As3SeCl (P31m)
functional: r²SCAN+D4
unit cell volume (Z = 3): 417.4 Å³

Sn3GeO8 (Immm)
functional: rigid-ion Morse (force field)
unit-cell volume: 271.4 Å³
number of atoms in the cell: 24

PtPd2Al (P4/mmm)
functional: HSE06
volume of the unit cell: 58.08 Å³
number of formula units Z: 1
volume per atom: 14.52 Å³

GaAlO3 (Pm-3m)
functional: PBEsol
unit cell volume (Z = 1): 48.10 Å³

La4Pd3O8 (I4/mmm)
functional: MACE-MPA-0 (machine-learned potential)
volume of the conventional unit cell: 450.4 Å³
number of atoms in the cell: 30

HoPt3 (Pm-3m)
functional: r2SCAN
conventional cell volume: 67.72 Å³
number of formula units Z: 1
volume per atom: 16.93 Å³

Cd2GeTe4 (I-4)
functional: r2SCAN
unit-cell volume: 472.9 Å³
number of atoms in the cell: 14

barium oxide (F-43m)
functional: r2SCAN
conventional cell volume: 208.0 Å³
number of formula units Z: 4

Sr2TiPbO6 (Fm-3m)
functional: PBE+U
unit cell volume: 555.2 Å³
number of formula units Z: 4
volume per atom: 13.88 Å³

Tb3NbO7 (Cmcm)
functional: r2SCAN
unit cell volume (Z = 4): 578.6 Å³

YCoGe2 (Immm)
functional: r2SCAN
cell volume V (32 atoms): 554.2 Å³

Ti2NbGeC2 (P6_3/mmc)
functional: PBEsol
conventional cell volume: 148.6 Å³
number of atoms in the cell: 12

potassium tetrachlorozincate (C2/m)
functional: PBEsol
cell volume V (Z = 2): 346.9 Å³
volume per atom: 24.78 Å³

Cd2Hg2SeS3 (C2)
functional: vdW-DF3-opt2
volume of the unit cell: 427.7 Å³
number of formula units Z: 2

ZnIr2S4 (Fd-3m)
functional: r2SCAN
volume of the unit cell (Z = 8): 999.0 Å³

SiGeO4 (I-4)
functional: PBEsol
unit cell volume: 185.6 Å³
number of formula units Z: 2

BaMnBi2O8 (C2/m)
functional: HSE06
unit cell volume (24 atoms): 378.9 Å³
volume per atom: 15.79 Å³

calcium pyrovanadate (C2/m)
functional: r2SCAN
volume of the unit cell: 323.6 Å³
number of atoms in the cell: 22

BaHfP2 (C2/m)
functional: HSE06
cell volume V: 195.9 Å³
number of formula units Z: 2

Au2HgPbTe4 (I-42m)
functional: vdW-DF
conventional cell volume: 596.9 Å³
number of atoms in the cell: 16

Ba6Bi3N2 (I4/mmm)
functional: r²SCAN+rVV10
volume of the conventional unit cell (Z = 2): 812.6 Å³
volume per atom: 36.93 Å³

IrNiCu4Ga4 (P4mm)
functional: PBEsol
unit-cell volume (10 atoms): 128.2 Å³

AgCuF3 (Pnma)
functional: PBEsol
unit-cell volume (20 atoms): 241.4 Å³

U4Ir4TlIn (P4/m)
functional: CHGNet 0.3.0 (machine-learned potential)
volume of the conventional unit cell: 213.6 Å³
number of formula units Z: 1